Computed values

r2SCAN+rVV10 predicts that C9H4Cl3IO (P-1, no. 2) has an effective hole mass along a direction 2° from the a axis of 1.5 m₀, a hole effective mass mh* at 9° from the (001) normal of 7.1 m₀ and a mh* (9° from b) of 19 m₀. DFT (r2SCAN) predicts that CuTaO3 (C2/m) has a hole mass along an axis tilted 23° from [101] of 14 m₀, an effective mass of holes in the b direction of 23 m₀ and a hole mass along an axis tilted 4° from [10−1] of 37 m₀. DFT (r2SCAN) gives Li8PtO6 (R-3) a hole effective mass in the ab plane of 3.1 m₀ and a hole eff. mass (c direction) of 2.4 m₀. DFT (r2SCAN) predicts that Hg-1212 (Ba2CaCu2HgO6) has a hole effective mass in the ab plane of 0.32 m₀. r2SCAN+rVV10 gives RbAuSe (Cmcm, no. 63) a hole eff. mass (c direction) of 0.54 m₀, an effective mass of holes in the a direction of 0.96 m₀ and an effective mass of holes in the b direction of 2.9 m₀. DFT (r2SCAN) gives CuReF6 (P-1, no. 2) an effective mass of holes at 10° to the ac-plane normal of 6.4 m₀, an effective hole mass along a direction 2° from the a axis of 9.7 m₀ and a mh at 10° to [001] of 23 m₀. r2SCAN+rVV10 predicts that C14H14O7Zn (P2_1, no. 4) has an effective mass of holes in the b direction of 2.2 m₀ and an effective mass of holes in the a direction of 4.7 m₀. DFT (r2SCAN) predicts that CaV2O6 (C2/m, no. 12) has an effective mass of holes in the a direction of 1.3 m₀, an effective mass of holes in the b direction of 6.4 m₀ and a mh* (⊥ ab plane) of 11 m₀. r2SCAN+rVV10 predicts that Cs2MnRhS4 (C2/c) has an effective mass of holes in the b direction of 5.8 m₀, a hole mass along an axis tilted 6° from [101] of 7.0 m₀ and a hole mass along an axis tilted 12° from [10−1] of 8.9 m₀. DFT (r2SCAN) predicts that Rb6Pd2O5 (Cm, no. 8) has a hole mass along an axis tilted 5° from [101] of 5.9 m₀. DFT (r2SCAN) predicts that SrAl2TiO6 (C2/c, no. 15) has a hole effective mass mh* at 7° from the (001) normal of 6.2 m₀, an effective hole mass along a direction 7° from the a axis of 12 m₀ and an effective mass of holes in the b direction of 22 m₀. DFT (r2SCAN) gives RbGd(NH2)4 (C2/c) a mh at 18° to [001] of 5.2 m₀, an effective mass of holes at 18° to the bc-plane normal of 8.4 m₀ and an effective mass of holes in the b direction of 9.6 m₀.